Computed values

At the DFT (r2SCAN) level, ordered Zn₀.₇₅Cd₀.₂₅S₀.₂₅Se₀.₅Te₀.₂₅ [P1, no. 1] (+1.6% uniaxial strain along [001]) shows a cell volume per atom of 24.8 Å³ per atom.
According to SevenNet-0+D3(BJ) (machine-learned potential), CsS₂Y [R3̄m, no. 166] has a lowest optical-branch frequency at the BZ center (negative for an imaginary mode) of 61.03 cm-1.